Calculated properties

When CdMoTeO₆ (cadmium telluromolybdate) (P4̄2₁m, #113) is calculated with revPBE+D3 (remark: D3 may have made this false), the unit cell volume (Z = 2) is 255.1 Å³.
We ran DFT-r2SCAN on CoPd₂Zn (P4mm, #99) and found that its unit cell volume (Z = 1) is 54.12 Å³.
When YLuBi2 (P4/mmm) is calculated with DFT-r2SCAN, the unit cell volume is 122.9 Å³ and the number of atoms in the cell is 4.
When alpha-copper(I) tetrabromoaluminate is calculated with DFT-HSE06, the unit cell volume is 375.4 Å³ and the number of atoms in the cell is 12.
We ran DFT-r2SCAN on 1T-LiTiS2 (P-3m1) and found that its unit cell volume (4 atoms) is 64.56 Å³ and its volume per atom is 16.14 Å³.
When K2O (Fd-3m) is calculated with DFT-HSE06, the unit cell volume (48 atoms) is 1507 Å³.
We ran DFT-r2SCAN on CrTi₄N₅ (I4/mmm, #139) and found that its unit cell volume (20 atoms) is 187.4 Å³.
When TlAgCdTe₃ (Cm, #8) is calculated with r2SCAN+rVV10, the unit cell volume is 415.3 Å³, the number of atoms in the cell is 12 and the volume per atom is 34.61 Å³.
We ran DFT-PBEsol on MoIr (R3̄m, #166) and found that its unit cell volume (hexagonal axes) is 87.56 Å³ and its number of atoms in the cell is 6.
When YPd₂Sn (Fm3̄m, #225) is calculated with DFT-r2SCAN, the unit cell volume is 307.8 Å³ and the number of formula units Z is 4.
When Hf₂ZrN₄ (C2/m, #12) is calculated with DFT-PBEsol, the unit cell volume (Z = 2) is 183.3 Å³.
When Li₅ReO₅ (C2/m, #12) is calculated with DFT-r2SCAN, the unit cell volume is 205.5 Å³ and the number of atoms in the cell is 22.
When Zn3In2O6 (R3m) is calculated with r2SCAN+D3(BJ)-ATM, the unit cell volume (hexagonal axes) is 417.3 Å³ and the number of formula units Z is 3.
When In₅GaTe₈ (I4̄, #82) is calculated with DFT-PBEsol, the unit cell volume is 887.9 Å³ and the number of formula units Z is 2.
We ran DFT-PBE on Cs₃Na₃O₂Br₂ (Fmmm, #69) and found that its unit cell volume (40 atoms) is 1216 Å³.
We ran SevenNet-l3i5+D3(BJ) (machine-learned potential) on ZrSiO₄ (zirconium orthosilicate) (P2, #3) and found that its unit cell volume is 280.8 Å³ and its number of formula units Z is 3.